{"formula": "Zr5Ru4Pt", "sg": "No. 123", "xc": "DFT (r2SCAN)", "bulk elastic modulus [GPa]": 188}
{"formula": "ZnAl2TeSe3", "sg": "No. 1", "xc": "r²SCAN+rVV10", "bulk elastic modulus [GPa]": 44}
{"formula": "Mg2ZrNi", "sg": "No. 99", "xc": "DFT (r2SCAN)", "bulk elastic modulus [GPa]": 63}
{"formula": "Y3Mn4Ge4", "sg": "Immm", "xc": "DFT (r2SCAN)", "bulk elastic modulus [GPa]": 87}
{"formula": "Mg15Si", "sg": "P-6m2", "xc": "DFT (r2SCAN)", "bulk elastic modulus [GPa]": 42}
{"formula": "La3SiBr3", "sg": "I4132", "xc": "DFT (r2SCAN)", "bulk elastic modulus [GPa]": 31}
{"formula": "Ca2NiZn3Ga4", "sg": "No. 115", "xc": "DFT (r2SCAN)", "bulk elastic modulus [GPa]": 71}
{"formula": "Zr4AuAlN2", "sg": "P-6m2", "xc": "DFT (r2SCAN)", "bulk elastic modulus [GPa]": 160}
{"formula": "CrRu5", "sg": "No. 38", "xc": "DFT (r2SCAN)", "bulk elastic modulus [GPa]": 286}
{"formula": "MgPtAuIn", "sg": "F-43m", "xc": "DFT (r2SCAN)", "bulk elastic modulus [GPa]": 126}
{"formula": "PtAg3", "sg": "No. 194", "case": "input structure in space group P63/mmc", "xc": "DFT (r2SCAN)", "bulk elastic modulus [GPa]": 116}
{"formula": "Sr2Ag4Ga3Sn", "sg": "No. 115", "xc": "DFT (r2SCAN)", "bulk elastic modulus [GPa]": 61}
{"formula": "Ti4PdZnGa10", "sg": "Immm", "xc": "DFT (r2SCAN)", "bulk elastic modulus [GPa]": 121}
{"formula": "BeZn3SeTe2S", "sg": "No. 25", "xc": "hybrid DFT (HSE06)", "bulk elastic modulus [GPa]": 60}
{"formula": "YBi(PO4)2", "sg": "No. 119", "xc": "DFT (r2SCAN)", "bulk elastic modulus [GPa]": 138}
{"formula": "Be4Al6O12S", "sg": "No. 217", "xc": "DFT (r2SCAN)", "bulk elastic modulus [GPa]": 128}